## Au4AgBa7 [Cm]
r²SCAN results
E_hull: 33 meV atom⁻¹
E_coh: 3.13 eV/atom
density of states at the Fermi energy: 0.68 per eV per atom
γ_bare: 19.2 mJ/(mol K²)
volumetric mass density: 6.23 g/cm3
formation enthalpy with spin-orbit coupling: -0.554 eV/atom

## Na2ZrSnSe4 [P2/m]
r2SCAN+rVV10 results
E_hull: 32 meV atom⁻¹
E_coh: 4.06 eV/atom
density of states at the Fermi energy: 0.08 per eV per atom
γ_bare: 1.52 mJ/(mol K²)
volumetric mass density: 4.85 g/cm3
formation enthalpy with spin-orbit coupling: -1.242 eV/atom